Calculated properties

Within DFT-r2SCAN, ScRhP in P21/m is found to have an unscreened Drude plasma frequency ħω_p of 2.78 eV, a minimum unscreened plasma energy over polarizations of 1.53 eV, a lowest plasmon frequency of 19.64 eV, a solar absorptance αs (opaque) of 51 %, a T_vis of a 10 nm film of 23 % and a spectral extent of optical hyperbolicity of 0.00 eV.
LaIr2Sn2 in P21/m was studied in DFT-r2SCAN, where its unscreened Drude plasma frequency ħω_p equals 3.36 eV, its minimum unscreened plasma energy over polarizations equals 2.00 eV, its lowest plasmon frequency equals 13.72 eV, its plasmonic figure of merit −ε′/ε″ at 633 nm equals 0.24, its solar absorptance αs (opaque) equals 43 % and its T_vis of a 10 nm film equals 32 %.
Within DFT-r2SCAN, Ni8PdP2 in P-1 is found to have an unscreened Drude plasma frequency ħω_p of 2.93 eV, a minimum unscreened plasma energy over polarizations of 2.54 eV, a lowest plasmon frequency of 17.46 eV, a plasmonic figure of merit −ε′/ε″ at 633 nm of 0.30, a solar absorptance αs (opaque) of 37 % and a T_vis of a 10 nm film of 26 %.
Pt5Ge2 in P4/mmm was studied in DFT-r2SCAN, where its unscreened Drude plasma frequency ħω_p equals 2.44 eV, its lowest plasmon frequency equals 22.43 eV, its solar absorptance αs (opaque) equals 38 %, its T_vis of a 10 nm film equals 10 %, its spectral extent of optical hyperbolicity equals 0.00 eV and its mean ε2 over 800–2500 nm (interband only, no Drude term) equals 26.